## Cd2Mg2RbAs3 (R-3m, #166)
r2SCAN+rVV10 results
conventional cell volume (hexagonal axes, 24 atoms): 625.7 Å³
volume per atom: 26.07 Å³

## SnGeS3 (P21/c, #14)
BLYP results
remark: it relaxed far from the starting structure
conventional cell volume: 1041 Å³
number of formula units Z: 4

## LiInW2O8 (lithium indium tungstate) (C2/c, #15)
r2SCAN meta-GGA results
conventional cell volume: 553.4 Å³
number of formula units Z: 4
volume per atom: 11.53 Å³

## InSc3O4Cl2Br2 (Fmm2, #42)
DFT-LDA results
conventional cell volume: 893.8 Å³
number of formula units Z: 4

## Ga2CuNaTe4 (I-4, #82)
HSEsol results
conventional cell volume: 476.8 Å³
number of formula units Z: 2

## CoFeTaSc (P4mm, #99)
PET-OMat-S (machine-learned potential) results
conventional cell volume (4 atoms): 59.55 Å³

## AlFeO3 (R-3, #148)
r2SCAN+U results
conventional cell volume (hexagonal axes): 281.4 Å³
number of atoms in the cell: 30
volume per atom: 9.380 Å³

## ZrFe2Si2 (I4/mmm, #139)
DFT (PBEsol) results
conventional cell volume: 134.2 Å³
number of atoms in the cell: 10

## ordered Zr2Sn0.75Ge0.25 (I4mm, #107)
HSE06 hybrid DFT results
conventional cell volume (24 atoms): 531.0 Å³

## Dy2Ca3O6 (C2/m, #12)
r2SCAN meta-GGA results
conventional cell volume: 328.0 Å³
number of atoms in the cell: 22
volume per atom: 14.91 Å³

## LiCl·H2O (Pmma)
r2SCAN+rVV10 results
conventional cell volume: 109.2 Å³
number of formula units Z: 2
volume per atom: 10.92 Å³

## CoNb (P-6m2, #187)
DFT-LDA results
conventional cell volume (2 atoms): 27.39 Å³
volume per atom: 13.69 Å³

## Al4Ga3Sb7 (I-4m2, #119)
r2SCAN meta-GGA results
conventional cell volume (Z = 2): 817.8 Å³
volume per atom: 29.21 Å³

## CaBr2 (calcium bromide) (Fm-3m, #225)
r2SCAN meta-GGA results
conventional cell volume (Z = 4): 363.3 Å³

## thenardite (Na2SO4) (Fddd)
r2SCAN meta-GGA results
conventional cell volume: 698.9 Å³
number of formula units Z: 8

## NiAs-type NiBi
PET-OMat-S (machine-learned potential) results
conventional cell volume: 78.23 Å³
number of atoms in the cell: 4

## GaZn7Ca2 (P-4m2, #115)
r2SCAN meta-GGA results
conventional cell volume: 185.7 Å³
number of formula units Z: 1
volume per atom: 18.57 Å³

## CuFeS2 (copper iron sulfide) (I-42d, #122)
MS2 results
conventional cell volume: 286.9 Å³
number of atoms in the cell: 16

## MgBaS2 (R-3m, #166)
DFT (PBE) results
conventional cell volume (hexagonal axes): 299.6 Å³
number of atoms in the cell: 12
volume per atom: 24.97 Å³

## AuSbSe2 (R-3m, #166)
vdW-DF-C09 results
conventional cell volume (hexagonal axes, 12 atoms): 364.2 Å³

## MnLiF3 (R-3, #148)
r2SCAN+U results
conventional cell volume (hexagonal axes): 333.0 Å³
number of atoms in the cell: 30

## Nd7VO4Se8 (Pbam)
r2SCAN meta-GGA results
conventional cell volume (Z = 2): 916.8 Å³

## InHg2CsBr4 (P1, #1)
r2SCAN+rVV10 results
conventional cell volume: 286.1 Å³
number of formula units Z: 1
volume per atom: 35.76 Å³

## Ti2GeC MAX phase
optB86b-vdW results
conventional cell volume: 105.7 Å³
number of formula units Z: 2

## ZnRaO2 (P3121, #152)
r2SCAN meta-GGA results
conventional cell volume: 212.9 Å³
number of atoms in the cell: 12

## rock-salt LiCl (Fm-3m)
optB88-vdW results
conventional cell volume: 136.0 Å³
number of formula units Z: 4
volume per atom: 17.00 Å³

## InZnRh2 (Fm-3m, #225)
r2SCAN meta-GGA results
conventional cell volume: 238.4 Å³
number of formula units Z: 4

## ordered InP0.6As0.4 (R3m, #160)
GFN1-xTB (tight binding) results
conventional cell volume (hexagonal axes): 813.4 Å³
number of atoms in the cell: 30

## CuZr2Si (P42/nmc, #137)
r2SCAN meta-GGA results
conventional cell volume (Z = 4): 286.1 Å³

## OsCeSi3 (I4mm, #107)
PET-OMat-S (machine-learned potential) results
conventional cell volume: 177.0 Å³
number of atoms in the cell: 10
volume per atom: 17.70 Å³

## ZrMnO3 (R-3, #148)
PET-OMat-S (machine-learned potential) results
conventional cell volume (hexagonal axes): 380.2 Å³
number of atoms in the cell: 30

## C2H4FNS (P-1)
PET-OMAD-S+D3(BJ) (machine-learned potential) results
conventional cell volume (Z = 2): 194.1 Å³
volume per atom: 10.79 Å³